DFT-HSE06 gives Na3As (space group P63cm) a calculated band gap of 0.72 eV.

r2SCAN shifted to the HSE06 gap gives Na3RuO5 (space group P3121) a calculated offset of the absorption onset above the band gap of 0.01 eV, a photon energy at which the direct absorption coefficient reaches 10 μm⁻¹ of 2.10 eV, a direct contribution to the absorption coefficient at 589 nm of 13 per μm and an ideal solar cell efficiency for a 0.5 μm thick absorber with direct absorption only of 19.8 %.

DFT-r2SCAN gives La3Tl (space group Pm-3m) a DOS at the Fermi level of 1.13 per eV per atom.

DFT-r2SCAN gives ZrIrSi (space group P-62m, hexagonal) a Zr-4d N(EF) per eV per Zr atom of 0.72, an Ir-5d N(EF) per eV per Ir atom of 0.39 and a Si-3p N(EF) per eV per Si atom of 0.15.

r2SCAN with HSE06 band edges predicts that N on S's site in AgCuCdSiS4 (space group I-4) (in the growth that favours it most) (remark: further charges may be stable) has a formation energy (charge 0, Fermi level at VBM) of 2.77 eV and a formation energy (charge -1, Fermi level at VBM) of 3.53 eV.

r2SCAN with HSE06 band edges gives a C dopant on a N site in NaLiB2N2H10 (space group P-1, triclinic) (2i Wyckoff site with reduced coordinates (0.49, 0.22, 0.12)) a PL FWHM (300 K, hole capture, initial charge -1) of 0.94 eV.

DFT-r2SCAN gives Sc2MgCo5B2 (space group P4/mbm, tetragonal) a net magnetic moment μ of 0.02 μB/atom.

r2SCAN + spin-orbit coupling predicts that n-type conduction in sodium trichloromercurate (NaHgCl3) (space group Pnma, orthorhombic) has a peak thermoelectric power factor per relaxation time at room temperature of 3.2 ×10¹⁰ W/(m K² s), a peak thermoelectric power factor per relaxation time at 600 K of 7.9 ×10¹⁰ W/(m K² s) and a peak thermoelectric power factor per relaxation time at 900 K of 12 ×10¹⁰ W/(m K² s).

DFT-r2SCAN gives CaLaPdAu (space group F-43m, cubic) a minimum Ca–Au interatomic distance of 3.16 Å, a minimum Ca–Pd interatomic distance of 3.16 Å and a minimum La–Pd interatomic distance of 3.16 Å.

r2SCAN+U predicts that Lu2NiTiO6 (space group R-3, rhombohedral) has a minimum Ti–O interatomic distance of 1.95 Å, a minimum Ni–O interatomic distance of 2.07 Å and a minimum Lu–O interatomic distance of 2.16 Å.

PET-OMat-S (machine-learned potential) predicts that Ir4Rh (space group I4/m, tetragonal) has an E_f of -0.02 eV/atom.

r2SCAN + spin-orbit coupling predicts that Ba2CaPd3O6 (space group Fmmm, orthorhombic) has a 900 K conductivity-to-relaxation-time ratio (undoped) of 0.00030 ×10¹⁸ per Ω m s.

r2SCAN+rVV10 gives C2H18N8O8P2 (space group P-1, triclinic) an energy above the ground-state hull of 96 meV per atom, a cohesive energy per atom of 4.14 eV/atom and a calculated density of 1.78 g/cm3.

DFT-r2SCAN gives ditantalum carbide (Ta2C) (space group Pbcn, orthorhombic) a minimum Ta–C interatomic distance of 2.17 Å.

HSE06 + spin-orbit coupling predicts that holes in ZnHfO3 (space group R-3c) has a thermopower S with 1e+18 carriers/cm³ at 900 K of 825 μV/K, a thermopower S with 1e+19 carriers/cm³ at 900 K of 627 μV/K, a thermopower S with 1e+20 carriers/cm³ at 900 K of 430 μV/K and a thermopower S with 1e+21 carriers/cm³ at 900 K of 244 μV/K.

r2SCAN+rVV10 predicts that RbSc5Te8 (space group C2/m, monoclinic) has a second-order elastic constant C11 of 59.9 GPa, a second-order elastic constant C12 of 18.9 GPa, a second-order elastic constant C13 of 23.3 GPa, a second-order elastic constant C22 of 73.2 GPa, a second-order elastic constant C23 of 19.5 GPa and a second-order elastic constant C33 of 58.2 GPa.

r2SCAN + spin-orbit coupling predicts that AgIn3As2S2 (space group P-4m2, tetragonal) (remark: The undoped crystal's own electrons and holes change the coefficient by 10 μV/K or more up to 10¹⁸ per cm³ at 300 K, up to 10¹⁹ at 600 K and up to 10²⁰ at 900 K, and the second set's often at heavier doping and lower temperature too. Those values, of which some even have their sign reversed, hang on the gap, and on giving electrons and holes the same relaxation time. r2SCAN usually makes a gap too narrow) has a thermoelectric power of the undoped crystal at room temperature of -272 μV/K, a thermoelectric power of the undoped crystal at 600 K of -142 μV/K and a thermoelectric power of the undoped crystal at 900 K of -109 μV/K.

r2SCAN+rVV10 gives Cs6ReP4 (space group P63mc, hexagonal) a number of electrons per f.u. not assigned to any atom of 0.08.

DFT-r2SCAN predicts that TaNbMoFe (space group F-43m, cubic) has a second-order elastic constant C11 of 366 GPa, a second-order elastic constant C12 of 121 GPa and a second-order elastic constant C44 of 78.6 GPa.

DFT-r2SCAN gives the 193Ir Mössbauer effect in Co3Ir5 (space group Cmmm, orthorhombic) a mean IS (vs. metallic Ir) of 0.52 mm/s.

DFT-r2SCAN predicts that Ba2Zn3InGa4 (space group P-4m2) has a G-modulus of 34.4 GPa, a Young's modulus (Y) of 84.5 GPa, a transverse contraction ratio of 0.23, a calculated density of 6.28 g/cm3, a bulk modulus under hydrostatic loading of 51.9 GPa and a Ranganathan–Ostoja-Starzewski anisotropy index of 0.43.

DFT-r2SCAN gives Y3Ir2In3 (space group P-62m, hexagonal) a room-temperature resistivity of 54.0 μΩ·cm.

DFT-PBEsol gives In6AlSb7 (space group R3) a bulk modulus K of 43 GPa.

DFT-r2SCAN gives Sc2Ti3Ir (space group R-3m, rhombohedral) a net magnetic moment μ of 0.71 μB/atom.

DFT-r2SCAN gives Sr2RhAu3Ga4 (space group P-4m2) a second-order elastic constant C11 of 107 GPa, a second-order elastic constant C12 of 48.9 GPa, a second-order elastic constant C13 of 78.9 GPa, a second-order elastic constant C33 of 109 GPa, a second-order elastic constant C44 of 38.4 GPa and a second-order elastic constant C66 of 2.6 GPa.

r2SCAN+rVV10 gives Mn3TeS8 (space group R-3m) a calculated SOC-corrected band gap of 0.00 eV.

r2SCAN + spin-orbit coupling gives hole carriers in SrAgAsO4 (space group Cmcm, orthorhombic) a thermopower S with 1e+18 carriers/cm³ at 900 K of 800 μV/K, a thermopower S with 1e+19 carriers/cm³ at 900 K of 602 μV/K, a thermopower S with 1e+20 carriers/cm³ at 900 K of 404 μV/K and a thermopower S with 1e+21 carriers/cm³ at 900 K of 208 μV/K.

DFT-r2SCAN gives SrAg2SiS4 (space group I222) (remark: signs depend on the cell's orientation) an electronic contribution to the Pockels coefficient r52 of -0.35 pm/V, an electronic contribution to the Pockels coefficient r41 of -0.37 pm/V and an electronic contribution to the Pockels coefficient r63 of -0.31 pm/V.

DFT-r2SCAN gives Ti5CoSn3 (space group P63/mcm, hexagonal) a net magnetic moment μ of 0.04 μB/atom.

r2SCAN+rVV10 gives Ti2Se9 (space group P-1) an atomic volume of 25.7 Å3/atom.

DFT-r2SCAN gives Ca2Mg3Pd4 (space group Cmce) a L* value of 82, an a* of 1, a CIE b* of 9 and a chroma C* of 9.

DFT-r2SCAN predicts that Cs2SrV4O12 (space group P4/mmm, tetragonal) has an energy above the ground-state hull of 0.0 meV per atom, a cohesive energy per atom of 5.64 eV/atom and a calculated density of 3.53 g/cm3.